DFT results

Within r²SCAN+SOC, Rb₄Br₂IClF₄ in No. 38 (on the lattice of Cs4Br2IClF4) is found to have a theoretical smallest direct gap of 2.466 eV.
Within DFT (r2SCAN), Sc2TiAuO in P4/mmm is found to have a mean Bader charge (Sc) of 1.55 e, a mean Bader charge (Ti) of 1.22 e, a mean Bader charge (Au) of -2.75 e and a mean Bader charge (O) of -1.57 e.
CuMg2F6 in P42/mnm was studied in DFT (r2SCAN) (remark: without LO-TO splitting), where its highest zone-center phonon equals 560 cm⁻¹.
Within DFT (r2SCAN), Ba3Sr3Sn2O2 in R-3m (2 + 2 superlattice) is found to have a formation energy of -1.7 eV per atom.